DFT results

| Compound | Space group | Method | Remark | Total magnetization [μB per formula unit] |
|---|---|---|---|---|
| K4AgCd3F12 | Im-3m | r²SCAN | - | 0.00 |
| Cu2HgSCl2 | C2/m | r2SCAN+rVV10 | - | 0.00 |
| Tl2SnTe3 | Pnma | r²SCAN | - | 0.00 |
| TaMnCrS₆ | Cm, #8 | r²SCAN | another spin order may be lower | 5.99 |
| Rb2Ge2Si2O7 | P-31m | r2SCAN+rVV10 | - | 0.00 |
| Ti₃Cd₂C₂ | R3̄m, #166 | SCAN | - | 0.00 |
| Cd₂Re₂O₇ | Fd3̄m, #227 | revPBE | other calculations of this phase find no net moment | 1.35 |
| Ti₅Nb | Cm, #8 | r²SCAN | - | 0.00 |
| TiCoAl₂ | R3̄m, #166 | WC | another spin order may be lower | 1.01 |
| Sc₅Zr₃N₈ | R3̄m, #166 | GGA-PBEsol | - | 0.00 |
| ZnMnCl4 | P2/m | r2SCAN+U+rVV10 | - | 0.00 |
| BaCa2O3 | P-3m1 | r²SCAN | - | 0.00 |
| Cd₂Ge₂As₃N | C2, #5 | r2SCAN+rVV10 | - | 0.00 |
| alpha-MoSi2 | I4/mmm | r²SCAN | - | 0.00 |
| CsAlTe₂ | I4/mcm, #140 | r2SCAN+rVV10 | - | 0.00 |
| MnCoSn | P6₃/mmc, #194 | GGA-PBEsol | - | 3.40 |